Simulation summary

crystal; space group; theory; result
monoclinic Mg₂Mn₃AlS₈; C2/m; DFT-r2SCAN; "volume of the conventional unit cell 537.9 Å³; number of atoms in the cell 28"
Y2Ir2Ga; Immm; DFT-PBEsol; "volume of the conventional unit cell 196.4 Å³; number of atoms in the cell 10"
rhombohedral NiCr₂TiO₆; R3; PET-OMat-S (machine-learned potential); volume of the conventional unit cell (hexagonal axes, 30 atoms) 309.0 Å³
BaYAu2; P4/mmm; DFT-HSE06; volume of the conventional unit cell (Z = 1) 108.6 Å³
trigonal LiNbS₂; P3̄m1; DFT-PBEsol; volume of the conventional unit cell (16 atoms) 251.5 Å³
rock-salt CdO; -; rev-vdW-DF2; "volume of the conventional unit cell 107.7 Å³; number of formula units Z 4; volume per atom 13.46 Å³"
tetragonal Cu₄TiTe₄; I4̄2m; r²SCAN+rVV10; "volume of the conventional unit cell (18 atoms) 420.1 Å³; volume per atom 23.34 Å³"
Cs3Na2I5; Immm; r²SCAN+rVV10; "volume of the conventional unit cell 868.0 Å³; number of formula units Z 2; volume per atom 43.40 Å³"